First-principles data

NaBeZnAs2 (C2/m) by r2SCAN -> E_above_hull 51 meV atom⁻¹, cohesive energy (E_coh) 2.78 eV per atom, crystal density 4.49 g/cm3
Li2CeSbSe4 (I-4m2) by HSE06 -> theoretical direct band gap 0.18 eV